Calculated properties

double perovskite NaLaMgWO6 in C2/m, #12 by HSE06 hybrid DFT -> total magnetic moment 0.00 μB/formula unit
Pt5 Sb1 Se3 in Pc, #7 by r2SCAN meta-GGA -> total magnetic moment 0.00 μB/formula unit
CaPtSiO5 in C2/c by r2SCAN meta-GGA -> total magnetic moment per formula unit 0.00 μB
Al2 N4 Si1 Zn1 in Pmn21, #31 by HSE06 hybrid DFT -> total magnetic moment per formula unit 0.00 μB
As3 Ba1 La3 S1 in P42/mcm, #132 by r2SCAN meta-GGA -> magnetic moment per formula unit 0.00 μB
H4 N4 Tc1 V1 in Pmma, #51 by r2SCAN meta-GGA -> total spin moment 0.00 μB per formula unit
SrAcAsTe in P4/nmm by r2SCAN+rVV10 -> magnetic moment 0.00 μB/formula unit
intermetallic ZrMnPt in P4/nmm, #129 by AM05 (remark: not the ground state) -> magnetic moment 3.80 μB/formula unit
nickel rhodium fluoride (NiRhF6) in P312, #149 by r2SCAN meta-GGA -> magnetic moment per formula unit 3.00 μB
manganese iron cobalt silicide (Mn3Fe3Co5Si5) in R3m, #160 by r2SCAN meta-GGA (remark: another spin order may be lower) -> total spin moment 14.02 μB per formula unit
infinite-layer LaNiO2 by r2SCAN+U -> total magnetic moment per formula unit 0.00 Bohr magnetons
intermetallic Zr3Cr8Al in P1, #1 by r2SCAN meta-GGA -> magnetic moment 0.00 μB/formula unit
Fe1 O4 Sb2 in P42/mbc, #135 by DFT-LDA (remark: other calculations of this phase find no net moment) -> total magnetic moment 4.00 μB per formula unit
dysprosium titanium germanide (DyTiGe3) in P63/mmc, #194 by r2SCAN meta-GGA (remark: 4f moments left out) -> net magnetic moment 0.00 μB/formula unit
N1 Sb1 in P213, #198 by r2SCAN+D4 -> total spin moment 0.00 μB per formula unit
ScFeO3 in R32 by GGA-PBE (remark: not the ground state) -> total magnetic moment 4.99 μB/formula unit
Br1 Li1 O2 Te1 in P21/m, #11 by r2SCAN+rVV10 -> total spin moment 0.00 μB per formula unit
lanthanum chromium arsenide (LaCr3As3) in C2/c, #15 by r2SCAN+rVV10 -> magnetic moment per formula unit 0.00 μB
AgCdAuSnS4 in I-4 by r2SCAN+rVV10 -> magnetic moment per formula unit 0.00 μB
bismuth rhenium oxide (Bi4Re2O13) in P21, #4 by r2SCAN+rVV10 -> net magnetic moment 0.00 μB per formula unit
tantalum molybdenum oxide (Ta2Mo3O14) in R-3m, #166 by r2SCAN+rVV10 -> magnetic moment 0.00 μB/formula unit
RbOsF6 in R-3m by RS-DDH (remark: other calculations of this phase find no net moment) -> total spin moment 3.00 μB/formula unit
samarium molybdenum oxide (SmMoO4) in I41/amd, #141 by HSE06 hybrid DFT (remark: another spin order may be lower) -> magnetic moment 6.0 μB/formula unit
Mg5 N2 S2 in Ima2, #46 by r2SCAN meta-GGA -> magnetic moment per formula unit 0.00 μB
silver indium selenide (AgInSe2) in Ibam, #72 by r2SCAN+rVV10 -> total spin moment 0.00 μB per formula unit
barium iridium platinum oxide (BaIrPtO6) in P312, #149 by GGA-PBEsol (remark: other calculations of this phase find no net moment) -> total magnetic moment 1.42 μB/formula unit
barium palladium silicide (Ba2PdSi3) in Pmm2, #25 by r2SCAN+rVV10 -> total moment μ_tot 0.00 μB per formula unit
sodium silver protactinium telluride (Na2Ag2PaTe4) in C2/m, #12 by r2SCAN+rVV10 -> magnetic moment 0.00 μB per formula unit
Ge1 P4 V1 Zn2 in I-4, #82 by r2SCAN meta-GGA (remark: another spin order may be lower) -> magnetic moment 1.00 μB per formula unit
MgNb2O6 in Pbcn by r2SCAN+rVV10 -> net magnetic moment 0.00 μB per formula unit
CdI2-type CoO2 by optB88-vdW (remark: doubtful: the pseudopotential, basis or grid may have caused an error; other calculations of this phase find no net moment) -> magnetic moment per formula unit 0.78 μB
intermetallic Co4Ir3 in R-3m, #166 by r2SCAN meta-GGA -> total moment μ_tot 0.00 μB per formula unit